At the DFT (PBEsol) level, Pd2BeB (Amm2) shows a volume of 10.5 Å³/atom.
According to r2SCAN+rVV10 with HSE06 band edges, Se on Zn's site in Mg3ZnSe4 (P-43m) has a unpaired electrons (charge +2) of 0.00, a unpaired electrons (charge +1) of 1, a unpaired electrons (charge 0) of 0.00, a unpaired electrons (charge -1) of 1 and a unpaired electrons (charge -2) of 0.00.
At the r2SCAN with HSE06 band edges level, Ga vacancy in ZnGaAlO4 (Imma) (in the growth that favours it most) shows a formation energy with Fermi level in mid gap of 4.26 eV.
At the hybrid DFT (HSE06) level, NaNiRhCl6 (P-31c) shows a theoretical least direct gap of 3.51 eV.
At the r2SCAN and r2SCAN+rVV10 level, hexagonal W3Te4Se2 (P-6m2) shows a static dielectric constant of 13.6.
According to r2SCAN+rVV10 with HSE06 band edges, BaAu2O4(112) with a ScVO4(101) overlayer has a valence offset (film less substrate) of -0.97 eV and a conduction offset (film less substrate) of 0.17 eV.
At the DFT (r2SCAN) level, orthorhombic GaFe14Mn (Cmmm) shows a magnetic moment of 2.48 μB/atom.
At the DFT (r2SCAN) level, LaInGe2 (P4/mmm) shows a nearest neighbours (In–Ge) of 3.17 Å and a nearest neighbours (La–Ge) of 3.17 Å.
At the TM level, orthorhombic MnNiY (Pmma) shows a formation energy of 0.06 eV/atom.
According to DFT (r2SCAN), tetragonal Cu6Ba2P5 (I4/mmm) has a unscreened plasma energy of free electrons of 4.12 eV, a least unscreened plasma energy over polarisations of 2.22 eV, a lowest plasmon of 13.70 eV, a plasmonic quality −ε1/ε2 at 633 nm of 0.17, a sunlight absorbed by an opaque piece of 50 % and a daylight through a 10 nm film of 65 %.
According to DFT (r2SCAN), hexagonal Ga2Au2ZrLa (P-6m2) has a density of 10 g/cm³.
According to DFT (r2SCAN), a-Ni73Si27 (remark: a learned potential made the glass; some cells are partly ordered) has a density of 7.71 g/cm³.
At the HSE06 + spin-orbit coupling level, n-type conduction in monoclinic Zn2Sr2As3 (C2/m) shows a Seebeck coefficient at 300 K (doping 1e+18 per cm³) of -398 μV/K, a Seebeck coefficient at 300 K (doping 1e+19 per cm³) of -216 μV/K and a Seebeck coefficient at 300 K (doping 1e+20 per cm³) of -91 μV/K.
According to DFT (r2SCAN), hexagonal AlGaSr(10-10) (P-6m2) (outermost layer half a layer of Sr, subsurface Ga and, on the other side, outermost layer half a layer of Sr, subsurface Al) has a mean surface energy of 1.14 J/m² and a mean tensile surface stress averaged over directions of -0.2 N/m.
At the r2SCAN+rVV10 level, tetragonal BiInCoLa2 (P4/mmm) shows a nearest neighbours (Co–In) of 2.47 Å, a nearest neighbours (La–Co) of 2.62 Å and a nearest neighbours (La–Bi) of 3.60 Å.
At the DFT (r2SCAN) level, PtAuAg2 (P-6m2) shows a formation energy of -0.06 eV/atom.